Calculated properties

We ran EAM (force field) on Ti3Pt [Pm-3n] and found that its unit cell volume is 137.4 Å³, its number of formula units Z is 2 and its volume per atom is 17.18 Å³. When Ba2ZnIn [Fm-3m] is calculated with PBEsol, the unit cell volume is 550.9 Å³ and the number of formula units Z is 4.